First-principles data

Al$_{3}$Pd in No. 11 was studied in DFT-r2SCAN, where its cell volume V (Z = 2) equals 124.8 Å³. ZnSrTe$_{2}$ in No. 113 was studied in DFT-r2SCAN, where its cell volume V (Z = 20) equals 2652 Å³. ZnBeSeTe in No. 156 was studied in PET-OMat-S (machine-learned potential), where its cell volume V equals 92.71 Å³ and its number of formula units Z equals 1. RhPt2Zn3 in P4/mmm was studied in r²SCAN+SOC, where its cell volume V equals 82.68 Å³ and its number of atoms in the cell equals 6. Within DFT-r2SCAN, ErNd$_{2}$Na$_{3}$S$_{6}$ in No. 12 is found to have a cell volume V (24 atoms) of 568.8 Å³ and a volume per atom of 23.70 Å³. Within MS2, Pb4Po3Te in Pm-3m is found to have a cell volume V of 277.4 Å³ and a number of formula units Z of 1. Al$_{4}$Ba in No. 139 was studied in PET-OMAD-S (machine-learned potential), where its cell volume V equals 229.4 Å³, its number of atoms in the cell equals 10 and its volume per atom equals 22.94 Å³. Pd$_{3}$BiO$_{4}$ in No. 223 was studied in r²SCAN+rVV10, where its cell volume V equals 202.1 Å³ and its number of formula units Z equals 2. Sn$_{4}$SSe$_{2}$Te in No. 6 was studied in rev-vdW-DF2, where its cell volume V equals 225.8 Å³ and its number of formula units Z equals 1. Sn$_{2}$AgIrMg$_{4}$ in No. 187 was studied in DFT-PBEsol, where its cell volume V equals 159.4 Å³, its number of formula units Z equals 1 and its volume per atom equals 19.92 Å³. Within PBE0, chalcopyrite silver indium selenide is found to have a cell volume V (16 atoms) of 451.5 Å³ and a volume per atom of 28.22 Å³. SnCl$_{3}$ in No. 149 was studied in DFT-r2SCAN, where its cell volume V (8 atoms) equals 264.1 Å³. In$_{2}$B$_{2}$NSb$_{3}$ in No. 156 was studied in HSEsol, where its cell volume V equals 165.2 Å³ and its number of formula units Z equals 1. Pt$_{3}$SiGe$_{4}$ in No. 6 was studied in DFT-HSE06, where its cell volume V (8 atoms) equals 141.1 Å³. Within DFT-r2SCAN, vacancy-ordered double perovskite cesium zirconium bromide is found to have a cell volume V (Z = 4) of 1329 Å³. Within DFT-r2SCAN, uranium diarsenide in No. 129 is found to have a cell volume V of 131.5 Å³, a number of formula units Z of 2 and a volume per atom of 21.91 Å³. Within DFT-PBEsol, SnCdMgO$_{3}$ in No. 156 is found to have a cell volume V of 183.7 Å³ and a number of formula units Z of 2. Al$_{4}$Ti$_{2}$Sc in No. 139 was studied in DFT-PBEsol, where its cell volume V equals 240.5 Å³ and its number of formula units Z equals 2. Na2NiCoO4 in P2/c was studied in DFT-r2SCAN, where its cell volume V equals 152.0 Å³ and its number of atoms in the cell equals 16. Within MACE-MPA-0+D3(BJ) (machine-learned potential), InGaS3 in Cmc21 is found to have a cell volume V of 439.5 Å³ and a number of atoms in the cell of 20. gallium phosphide in No. 107 was studied in PET-OMAD-S (machine-learned potential), where its cell volume V equals 70.88 Å³, its number of atoms in the cell equals 4 and its volume per atom equals 17.72 Å³. Within DFT-r2SCAN, ordered Cs$_{0.75}$K$_{0.25}$O$_{2}$ in No. 5 is found to have a cell volume V (24 atoms) of 499.0 Å³. Within PET-OMAD-S (machine-learned potential), silica in No. 87 is found to have a cell volume V of 227.7 Å³ and a number of atoms in the cell of 24. Within DFT-r2SCAN, PdMnFe$_{2}$ in No. 65 (remark: not the ground state; doubtful) is found to have a cell volume V of 109.5 Å³, a number of atoms in the cell of 8 and a volume per atom of 13.69 Å³. BaPtCuZn in R3m was studied in DFT-r2SCAN, where its cell volume V (hexagonal axes, Z = 3) equals 276.5 Å³. CdMgS2 in Pmn21 was studied in CHGNet 0.3.0+D3(BJ) (machine-learned potential), where its cell volume V (8 atoms) equals 189.5 Å³. LiNbO3-type zinc metatitanate was studied in DFT-r2SCAN, where its cell volume V (hexagonal axes) equals 307.7 Å³ and its number of formula units Z equals 6. α-nickel(II) sulfide in No. 194 was studied in RPBE, where its cell volume V equals 54.50 Å³ and its number of formula units Z equals 2. Within DFT-r2SCAN, HfSiCSn in R3m is found to have a cell volume V (hexagonal axes, Z = 3) of 225.4 Å³. Within SevenNet-l3i5 (machine-learned potential), Al1 Ga1 In2 N4 in Pm is found to have a cell volume V of 216.4 Å³ and a number of formula units Z of 2. Ni$_{6}$ScGe$_{6}$ in No. 191 was studied in DFT-r2SCAN, where its cell volume V (52 atoms) equals 688.0 Å³. Ba2RhAuN in P4/mmm was studied in PET-OMat-S (machine-learned potential), where its cell volume V (5 atoms) equals 128.6 Å³.